| crystal | symmetry | case | theory | work of adhesion to Al(001) from a machine-learning potential (structure relaxed with the potential, not with DFT) [J/m^2] | wetting ratio W<sub>ad</sub>/2γ with Al(001) (ML potential at its own optimized geometry, not DFT-optimized) | interface energy with Al(001) from a machine-learned potential (structure relaxed with that potential, not DFT) [J/m^2] |
|---|---|---|---|---|---|---|
| InNi<sub>2</sub>Sc | Fm-3m | partner: Al(001), face: (1 1 0) | a learned potential, on a structure that it relaxed and DFT didn't | 2.65 | 1.13 | 0.20 |